Calculations on Ac₂Cu₂O₅ (#12) with r²SCAN yield a volume of the unit cell (18 atoms) of 275.6 Å³.
Calculations on rutile HfO₂ with PBE yield a unit cell volume of 77.03 Å³ and a number of formula units Z of 2.
With r²SCAN, we obtain for H₂Ti (#189) a unit cell volume (Z = 3) of 62.10 Å³ and a volume per atom of 6.900 Å³.
Calculations on CuMgO₄Si (#74) with MACE-MPA-0 (machine-learned potential) yield a unit cell volume of 277.4 Å³ and a number of formula units Z of 4.